Simulation summary

We ran r²SCAN+rVV10 on PaPb2Rb3Se6 (space group No. 12) and found that its nearest neighbours (Pa–Se) is 2.80 Å, its nearest neighbours (Pb–Se) is 3.07 Å and its nearest neighbours (Rb–Se) is 3.37 Å.

We ran r²SCAN+rVV10 on Hf3Sr2S8 (space group No. 12) and found that its shear modulus is 20.9 GPa, its Young's modulus is 56.1 GPa, its Poisson ratio is 0.34, its density is 4.90 g/cm³, its hydrostatic bulk modulus is 57.8 GPa and its universal anisotropy index is 1.9.

We ran r2SCAN on Ir3Nb2Hf3 (space group No. 193) and found that its elastic constant (C11) is 323 GPa, its elastic constant (C12) is 158 GPa, its elastic constant (C13) is 129 GPa, its elastic constant (C33) is 370 GPa and its elastic constant (C44) is 63.5 GPa.

We ran HSE06 on Ti8Hf3GdO23F (space group No. 1) and found that its theoretical band gap is 4.92 eV.

When Zn3MgO4 (110) (space group No. 63) (slab thickness = 11.0 Å) is calculated with vdW-DF2, the surface ionization energy is 5.80 eV.

When LiH3S2 (space group No. 12) is calculated with r²SCAN+rVV10, the energy of formation is -0.49 eV per atom.

When NaMgPSO3·9H2O (space group No. 4) is calculated with r²SCAN+rVV10, the energy above hull is 3 meV/atom, the cohesive energy is 3.86 eV/atom and the density is 1.74 g/cm³.

When NiAgCl4 (space group No. 10) is calculated with r²SCAN+U+rVV10, the theoretical least direct gap is 0.33 eV.